DFT results

Formula & Symmetry & Method & Convex hull distance ΔE$_{hull}$ [meV atom⁻¹] & Cohesive energy E$_{c}$ [eV atom⁻¹] & Density of states at the Fermi level [per eV per atom] & Unenhanced Sommerfeld coefficient γ [mJ/(mol K²)] & D$_{calc}$ [g/cc] \\
\hline
La$_{5}$Zn$_{2}$Ge & #140 & DFT (r2SCAN) & 42 & 3.73 & 0.97 & 18.32 & 6.33 \\